Calculated properties

Mg3Nb6O11 (P-3m1, no. 164)
functional: HSE06 + SOC
Seebeck coefficient S_a of the undoped material at 600 K: -86 μV K⁻¹
Seebeck coefficient S_a of the undoped material at 900 K: -32 μV K⁻¹
Seebeck tensor component S_cc at 600 K without doping: -779 μV K⁻¹
Seebeck tensor component S_cc at 900 K without doping: -578 μV K⁻¹